Crystal & Space group & Theory & Remark & Heat of formation [eV atom⁻¹] & lab value \\
\hline
BiCr(SeO3)3 & P2_12_12_1, orthorhombic & r²SCAN+U & - & -1.30 & - \\
CsAuC2 & P4/mmm, tetragonal & DFT (PBEsol) & - & 0.27 & - \\
Hg2Cu3S3Te2 & R3m, rhombohedral & vdW-DF3-opt1 & - & -0.10 & - \\
YNiGa & P-6m2, hexagonal & MACE-MPA-0 (machine-learned potential) & - & -0.61 & - \\
keatite (SiO2) & P43212 & DFT (r2SCAN) & - & -3.01 & SiO2 (α-tridymite): formation enthalpy -909.06 kJ/mol (298 K) \\
PbNbS2 & P6_3/mmc, hexagonal & DFT (r2SCAN) & - & -1.05 & - \\
ordered K0.5Na0.5InCl4 & I-4, tetragonal & r²SCAN+rVV10 & - & -1.70 & - \\
Hf3Nb4N7 & C2/m, monoclinic & hybrid DFT (HSE06) & - & -1.43 & - \\
Rb4La3CeO8 & R-3m & r²SCAN+U & - & -2.91 & - \\
ScMgNi10 & Pmmm, orthorhombic & DFT (r2SCAN) & - & -0.12 & - \\
Ta5Rh & Cmmm, orthorhombic & hybrid DFT (HSE06) & - & -0.26 & - \\
C6H15AgF6N3P & P-1 & r²SCAN+rVV10 & - & -0.81 & - \\
YTiRuSi2 & I-4m2, tetragonal & DFT (r2SCAN) & - & -0.89 & - \\
BaFe2O6 & P-31m, trigonal & LAK & not the ground state & -1.76 & - \\
ZrMoAl6 & P4/mmm & DFT (r2SCAN) & - & -0.41 & - \\
C16H21AlClN & P-1, triclinic & r²SCAN+rVV10 & - & -0.15 & - \\